Within HSE06 with spin–orbit coupling, AgBaSb in P6₃/mmc, hexagonal is found to have an undoped Seebeck coefficient α at room temperature (scattering rate ∝ DOS) of 546 μV K⁻¹, an undoped Seebeck coefficient α at 600 K (scattering rate ∝ DOS) of 278 μV K⁻¹ and an undoped Seebeck coefficient α at 900 K (scattering rate ∝ DOS) of 188 μV K⁻¹.

Within DFT (r2SCAN), Al₂Fe₅ in R3̄m, rhombohedral is found to have a first-neighbor distance r(Fe–Fe) of 2.42 Å and a shortest Fe–Al bond length of 2.46 Å.

Holes in In5S5Br in Pmn21 was studied in r2SCAN with spin–orbit coupling, where its thermopower at room temperature for a doping level of 1e+18 cm⁻³ equals 510 μV K⁻¹, its thermopower at room temperature for a doping level of 1e+19 cm⁻³ equals 314 μV K⁻¹ and its thermopower at room temperature for a doping level of 1e+20 cm⁻³ equals 133 μV K⁻¹.

Fe₂I₈Rh in Cm, monoclinic was studied in r2SCAN+U+rVV10, where its Bader partial charge averaged over Fe sites equals 1.06 e, its Bader partial charge averaged over Rh sites equals 0.31 e and its Bader partial charge averaged over I sites equals -0.30 e.

ordered ScSe₀.₂S₀.₈ in Immm, orthorhombic (-1.5% [100] uniaxial strain, lateral dimensions fixed) was studied in DFT (PBEsol), where its electronic density of states near the Fermi level (within about 0.2 eV) equals 0.520 states/eV per atom, its ΔE vs. the undeformed cell equals 2.189 meV per atom and its uniaxial normal stress (compression negative) equals -2.715 GPa.

Fe₂Si₃ in P4̄c2, tetragonal was studied in DFT (r2SCAN), where its formation energy equals -0.2 eV atom⁻¹.

BaSrH3Br in C2/m was studied in r2SCAN+D3(BJ), where its average ε_∞ equals 3.983 and its long-wavelength index of refraction (isotropic average) equals 1.996.

Within DFT (r2SCAN), Ba₂CaO₆U in P2₁/c, monoclinic is found to have an absolute value of the nuclear quadrupole coupling constant of calcium of 0.499 MHz, a Ca NQR frequency ν_NQR (highest line) of 0.101 MHz, a principal component of the electric field gradient at the uranium site of -7.94 ×10²¹ V/m² and a uranium electric field gradient (EFG) asymmetry parameter of 0.91.

Within revPBE+D3, CdS₄Yb₂ thiospinel (remark: in its own antiferromagnetic order) is found to have a magnetization M of 0.0 Bohr magnetons per atom.

Within DFT (r2SCAN), antifluorite ORb₂ is found to have a formation energy of -1.0 eV atom⁻¹. Measurements on it find a formation enthalpy of -330 kJ/mol (antifluorite, 298 K).

Within HISS, GaHf₄InN₂ in P6̄m2, hexagonal is found to have an electronic density of states near the Fermi level (within about 0.2 eV) of 0.246 states/eV per atom.

CdSnAs₂ (110) on top of BAs (110) was studied in r2SCAN+rVV10, where its ideal work of separation equals 1.15 J m-2, its minimum distance across the interface d_min equals 2.06 Å and its potential step due to the interface dipole equals -0.49 eV.

Within DFT (PBEsol), forsterite (Mg₂O₄Si) in Pnma, orthorhombic is found to have a shear elastic modulus of 77 GPa and a modulus of elasticity in tension of 192 GPa. Experimentally, it has a shear modulus of 81.6 GPa (forsterite) and a Young's modulus of 201 GPa (orthorhombic, polycrystal, 293 K, isotropic average from single-crystal data).

Within r2SCAN+rVV10, C₂₀H₂₂F₄O₆S₂ in C2, monoclinic is found to have a distance to the convex hull of 248 meV per atom, a cohesive energy per atom of 4.71 eV atom⁻¹ and a density of 1.60 g/cm^3.

MoV₄ in R3̄m, rhombohedral was studied in DFT (r2SCAN), where its electronic density of states near the Fermi level (within about 0.2 eV) equals 1.354 states/eV per atom.

ScVB4 in Immm (on the lattice of ScTaB4) was studied in r2SCAN+SOC, where its calculated band-gap energy equals 0.0 eV.

ThIrSb in F-43m was studied in r2SCAN+rVV10, where its shortest Ir–Sb bond length equals 2.91 Å and its shortest Th–Ir bond length equals 2.91 Å.

Cr₂Se₄V in C2/m, monoclinic was studied in DFT (r2SCAN), where its vibrational contribution to the free energy at 50 K equals 33 meV per atom, its vibrational contribution to the free energy at 100 K equals 30 meV per atom, its vibrational contribution to the free energy at 200 K equals 14 meV per atom, its vibrational contribution to the free energy at 298 K equals -14 meV per atom, its vibrational contribution to the free energy at 600 K equals -140 meV per atom and its vibrational contribution to the free energy at 1000 K equals -367 meV per atom.

Within r2SCAN+rVV10, Ni₆Ti₇ in R3̄m, rhombohedral (biaxial ε_∥ = +1.5%, (0001) plane) is found to have a calculated band-gap energy of 0.0 eV.

Ga₇InSe₅Te₃ in P3m1, trigonal (+3% biaxial strain in (0001), no Poisson relaxation) was studied in GW (G₀W₀@r2SCAN), where its calculated minimum direct band gap equals 0.910 eV.

Within DFT (r2SCAN), Cu2MnTe2 in F-43m is found to have a formation energy of -0.2 eV atom⁻¹.

O₅SrV₂ in Pmmn, orthorhombic was studied in DFT (r2SCAN), where its max. atomic moment equals 0.69 Bohr magnetons, its spontaneous magnetization equals 0.00 T and its min(E_non-FM) − E_FM equals -21 meV per magnetic atom.

Ge₂NiRhSr in I4̄m2, tetragonal was studied in DFT (r2SCAN), where its formation energy equals -0.6 eV atom⁻¹.

The (001) surface of Ga2VMoO6 in C2/c (ending in 3 O over Ga, from the bulk band edges) was studied in hybrid DFT (HSE06), where its CBM depth below vacuum equals 3.0 eV.